Calculated properties

compound  case  functional  work of adhesion to MgO(001) by r2SCAN [J/m²]
CsCl-type ThTe  partner: MgO(001), face: (1 0 0)  DFT-r2SCAN  0.48